According to r2SCAN, Mg$_{2}$InN in P6$_{3}$/mmc, #194 has a density of 4.35 g/cm³, an energy above competing phases of 55 meV/atom, a cohesive energy of 3.22 eV/atom and a states at Fermi level of 0.26 per eV per atom. At the r2SCAN level, LaScPd2Sn2 in P-3m1 shows a nearest neighbours (Pd–Sn) of 2.68 Å, a nearest neighbours (Sc–Pd) of 2.96 Å and a nearest neighbours (La–Sn) of 3.38 Å.